Sr2PdCuAl4 in No. 38 | r²SCAN | conventional cell volume: 353.1 Å³ | number of atoms in the cell: 16 | volume per atom: 22.07 Å³
chalcopyrite AuInSe2 | HSE | unit-cell volume: 442.5 Å³ | number of formula units Z: 4 | volume per atom: 27.66 Å³
MnSnNP in No. 156 | GGA-PBEsol | conventional cell volume: 64.20 Å³ | number of atoms in the cell: 4 | volume per atom: 16.05 Å³
Mg2ZrO4 in No. 91 | r²SCANh | cell volume V (28 atoms): 328.2 Å³ | volume per atom: 11.72 Å³
K2Ni3F8 in No. 12 | r²SCAN+U | unit cell volume: 385.3 Å³ | number of atoms in the cell: 26
YFeNi4 in No. 65 | r²SCAN | cell volume V (12 atoms): 163.4 Å³
V3Co2PN in No. 123 | r²SCAN | unit-cell volume (7 atoms): 77.70 Å³ | volume per atom: 11.10 Å³
IrSbP in No. 14 | r²SCAN | unit-cell volume: 224.1 Å³ | number of atoms in the cell: 12
Rh3Sn2Sb2 in No. 14 | r²SCAN | volume of the conventional unit cell: 293.0 Å³ | number of formula units Z: 2
SnC2O4 in C2/c | r²SCAN+rVV10 | unit cell volume: 373.2 Å³ | number of atoms in the cell: 28
Nb2FeCoNi2GaAl in Pmm2 | r²SCAN | unit cell volume: 105.8 Å³ | number of formula units Z: 1
TaNb5N6 in No. 189 | r²SCAN | volume of the conventional unit cell: 127.9 Å³ | number of formula units Z: 1
Cd3Sc3Bi3SeS2 in No. 8 | HSE | cell volume V: 769.6 Å³ | number of formula units Z: 2
TiB3N4 in No. 6 | GGA-PBEsol | unit-cell volume: 61.34 Å³ | number of atoms in the cell: 8
Heusler MnNi2Sb in Fm-3m | SevenNet-l3i5 (machine-learned potential) | unit cell volume: 222.8 Å³ | number of atoms in the cell: 16
ZnSi2As2Se2 in No. 111 | r²SCAN+rVV10 | unit cell volume (14 atoms): 310.0 Å³